According to r2SCAN+U, LiMnF$_{5}$ in #59 has a net magnetic moment μ of 0.00 μB/atom. According to r²SCAN, gamma-Ba$_{4}$Ta$_{2}$O$_{9}$ in #176 has a net magnetic moment μ of 0.00 μB/atom.